DFT results

SnCdAg2Se3S (Cm) by r²SCAN + spin-orbit coupling -> E_g (r2SCAN+SOC) 0.25 eV
silver gallium telluride AgGaTe3 (C2/c) by r²SCAN + spin-orbit coupling -> E_g (r2SCAN+SOC) 0.12 eV
AgLi2AsS4 (I-42m) by r²SCAN + spin-orbit coupling -> E_g (r2SCAN+SOC) 1.72 eV
Sr2Cs2SbP (P4mm) by r²SCAN + spin-orbit coupling -> E_g (r2SCAN+SOC) 1.71 eV